Q: What does r²SCAN give for ThNiIn (P-62m)?
A: The TCR at 300 K is 0.34 % per K, the 77 K resistivity is 11 micro-ohm cm, the resistivity of a 8 nm nanowire along the most favorable of the three axes at 300 K is 50 micro-ohm cm, the current-weighted electron mean free path at 300 K is 5.2 nm, the Drude scattering time τ at 300 K is 10 fs and the Wiedemann–Franz electronic thermal conductivity at 300 K is 13 W/(m K).

Q: What does r2SCAN+rVV10 give for a RbKBa3Hf2O5ClF5(001) slab (P4/nmm)?
A: The E_surf is 0.18 J/m2.

Task: estimate the r2SCAN-L result for neptunium monophosphide (P6_3/mmc) (remark: doubtful: it relaxed to a cell whose proportions differ from the given one's by over 8%).
Answer: formation energy per atom -1.28 eV per atom

Q: What does r²SCAN give for ErBe13 (Fm-3c)?
A: The erbium electric field gradient (Vzz) is 0.00 ×10²¹ V/m².

Q: What does HSE06 give for Cs3Ge2Cl9 (P3m1)?
A: The calculated bandgap energy is 2.32 eV.

Task: estimate the r2SCAN + SOC result for BaMg4Si3 (P4/mmm) (remark: The undoped crystal's own electrons and holes change the coefficient by 10 μV/K or more up to 10²¹ per cm³ at 300 K, up to 10²¹ at 600 K and up to 10²¹ at 900 K, and the second set's often at heavier doping and lower temperature too. Those values hang on the overlap, and on giving electrons and holes the same relaxation time. r2SCAN can close a real gap. HSE06 gives these bands no gap).
Answer: Seebeck coefficient at zero doping and T = 300 K 24 μV K⁻¹, Seebeck coefficient at zero doping and T = 600 K 41 μV K⁻¹ and Seebeck coefficient at zero doping and T = 900 K 42 μV K⁻¹

Task: estimate the r²SCAN result for a cadmium metatantalate(100) slab (Pnma).
Answer: E_surf 1.24 J/m2

Q: What does r²SCAN give for EuCdSn (P6_3mc)?
A: The europium electric field gradient (Vzz) is 0.01 ×10²¹ V/m², the cadmium electric field gradient (Vzz) is 5.97 ×10²¹ V/m², the electric field gradient asymmetry η at the cadmium nucleus is 0.00, the tin electric field gradient (Vzz) is 1.41 ×10²¹ V/m² and the electric field gradient asymmetry η at the tin nucleus is 0.00.

Q: What does r²SCAN give for hexagonal InGaO3?
A: The formation energy per atom is -1.97 eV per atom.

Task: estimate the GGA-PBEsol result for V6CrRu (P4/mmm).
Answer: volume per atom 12.6 Å3/atom

Task: estimate the r2SCAN+U result for NiGa2TeO6 (C2/c) (at 300 K).
Answer: cubic anharmonic force as a percentage of the harmonic force at classical thermal displacements 15, four-phonon percentage of the total scattering rate of heat-carrying phonons 5 and percentage contribution of tunneling to thermal conductivity 5

Task: estimate the r²SCAN result for CaAl2C2 (P-3m1).
Answer: maximum polar-mode LO frequency ωLO 757 cm⁻¹

Q: What does r²SCAN give for ZnGeN2 (P21/c) (at 300 K)?
A: The phonon thermal conductivity in the a direction inside one 100 nm grain is 9.7 W/(m K), the grain-interior phonon thermal conductivity parallel to b at 100 nm grain size is 11 W/(m K) and the lattice contribution to the thermal conductivity along c within one grain of size 100 nm is 13 W/(m K).

Q: What does GGA-PBEsol give for Li3Lu2ScTe6 (P-31m)?
A: The hole effective mass (harmonic mean over directions) is 0.268 m₀, the G_VRH is 26.33 GPa, the polycrystalline Young's modulus (Hill) is 63.85 GPa, the ω_max(Γ) of the simulation cell is 294.2 cm⁻¹, the ΔH_mix relative to LiLuTe2 (P-3m1) and LiScTe2 (P-3m1) is 2.653 meV per atom and the polycrystalline Poisson's ratio ν (Hill average) is 0.212.

Task: estimate the HSE06 result for ilmenite-type ZnSiO3 (R-3) (-0.75% uniaxial strain along [1-100]).
Answer: lowest zone-center optical phonon frequency (negative if imaginary) 145.5 cm⁻¹

Q: What does r2SCAN+U and HSE06 give for Y4CoCr3O12 (P-1)?
A: The static dielectric constant is 15.5.